Calculated properties

## Mn3PtS8 (R-3m), 300 K
r2SCAN+rVV10 results
median speed (heat carriers along the worst direction): 1.6 km/s
median lifetime (heat carriers along the worst direction): 61 ps